Computed values

hexagonal AgNiO$_2$ [P6$_3$/mmc]; PW91; magnetic moment 0.92 μB per formula unit
TiRuP [P-62m]; r²SCAN+rVV10; magnetic moment per formula unit 0.00 μB
Ag$_8$Zn$_{16}$B$_8$O$_{31}$Se [Cm]; r²SCANh; net magnetic moment 0.00 μB/formula unit
Th2U2N7 [Fd-3m]; r²SCAN; magnetic moment 0.00 μB per formula unit
PbBeSiO4 [Cm]; r²SCAN; total magnetic moment 0.00 μB per formula unit
ZrCoNiGaAl$_4$ [I4mm]; r²SCAN (remark: the magnetic order is undecided); net moment per formula unit 0.00 μB
TlSr$_2$InV$_2$O$_{10}$ [P-1]; r²SCAN; net magnetic moment 0.00 μB per formula unit
LaPdSi [P6$_3$/mmc]; PBE; net magnetic moment 0.00 μB per formula unit
HfTaNbVO$_8$ [Cmm2]; BLYP (remark: another spin order may be lower); magnetic moment 2.87 μB/formula unit
RbCuTe [Pmma]; r²SCAN+rVV10; magnetic moment 0.00 μB/formula unit
Na3HSe [Pm-3m]; r²SCAN; total spin moment 0.00 μB/formula unit
GaCoF$_6$ [R-3]; r²SCAN (remark: another spin order may be lower); net magnetisation per formula unit 4.0 μ_B